DFT results

Task: estimate the r²SCAN result for GeC (R-3m).
Answer: unit-cell volume (hexagonal axes) 147.7 Å³ and number of formula units Z 6

Q: What does r2SCAN0 give for SrThCl₆ (R3̄)?
A: The unit-cell volume (hexagonal axes) is 782.2 Å³ and the number of atoms in the cell is 24.

Task: estimate the PBEsol+D3 result for Ga₃AlSb₄ (P3m1).
Answer: unit-cell volume 226.0 Å³, number of atoms in the cell 8 and volume per atom 28.25 Å³

Q: What does HSE give for Ta5V (P4/mmm)?
A: The unit-cell volume is 104.0 Å³ and the number of atoms in the cell is 6.

Q: What does PET-OMAD-S (machine-learned potential) give for Si₄GeC₃ (P4̄3m)?
A: The unit-cell volume is 101.2 Å³ and the number of atoms in the cell is 8.

Q: What does GGA-PBEsol give for CSi₃ (Pmmn)?
A: The unit-cell volume is 117.6 Å³ and the number of atoms in the cell is 8.

Task: estimate the PBEsol+D3(BJ) result for CsTlF₃ (Fm3̄m).
Answer: unit-cell volume (40 atoms) 839.8 Å³ and volume per atom 21.00 Å³

Task: estimate the GGA-PBE result for CaIrO3 (Cmcm).
Answer: unit-cell volume 232.6 Å³, number of atoms in the cell 20 and volume per atom 11.63 Å³